Formula; Space group; Functional; Remark; Magnetic moment per formula unit [μB]
MnCoCa3O6; C2/c; r2SCAN+U; -; 0.00
Hg14CuAg8GdB8Se32; P-4; r2SCAN+rVV10; the magnetic order is undecided; 7.01
Tc2Zr; Fd-3m; DFT-PBEsol; -; 0.00
Ir2AsPO8; Imm2; hybrid DFT (HSE06); -; 0.00
Ni8Rh15TiO32; Cm; r2SCAN+U; the magnetic order is undecided; 11.00
RbIn2TiI6; P1; r2SCAN+U+rVV10; -; 1.0
NbPTe; Immm; r2SCAN+rVV10; -; 0.00
RuTiCa2O6; P4/mmm; DFT-PBE; another spin order may be lower; 0.71
GaFeAs2O8; P2/m; r2SCAN+U; -; 0.00
Nb3RuS6; P6_322; DFT (LDA); -; 0.00
MoVS3Se; P3m1; TM; -; 0.89
In2BaSiS6; Cc; r2SCAN+rVV10; -; 0.00
Fe3GeTe2; P6_3/mmc; TM; -; 6.50
Hg2LiNa; Fm-3m; DFT (r2SCAN); -; 0.00
NiCoB2; P4/mmm; DFT (r2SCAN); another spin order may be lower; 0.86
Fe2MnCaO6; Amm2; r2SCAN+U; the magnetic order is undecided; 0.00
V2Co3; I4/mmm; DFT (r2SCAN); another spin order may be lower; 2.08
BiCrS3; Pnma; DFT (r2SCAN); the magnetic order is undecided; 3.0
ZnTlCl4; P1; rev-vdW-DF2; -; 0.00
Ba2NiN2; I4/mmm; optB86b-vdW+U; other calculations of this phase find no net moment; 2.0
InZrTe; P4/nmm; DFT (r2SCAN); -; 0.00
TlBiI4O12; P2_12_12; r2SCAN+rVV10; -; 0.00
Pt3Pd3V2; Pmmm; DFT (r2SCAN); another spin order may be lower; 2.11
Er2SbSe; R-3m; DFT (r2SCAN); "doubtful: the cells may be in different spin or electronic states, so their differences needn't come from the stated change; another spin order may be lower"; 5.05
Al2ZnAg4Mn; P4/mmm; DFT (r2SCAN); another spin order may be lower; 3.87
1T-MnO2; -; LDA (VWN); -; 3.00
ZnMn3O4; P63mc; r2SCAN+U; -; 0.00
cubic perovskite CsCaCl3; Pm-3m; hybrid DFT (HSE06); -; 0.00
AgNi; Cmmm; DFT-PBE; -; 0.38
CoNi3; P6_3/mmc; DFT (r2SCAN); -; 4.21
FeCaO3; P2_1/c; hybrid DFT (HSE06); -; 4.0
Ti2Nb; Fd-3m; DFT-PBEsol; "doubtful: two programs disagree under PBEsol; another spin order may be lower"; 1.10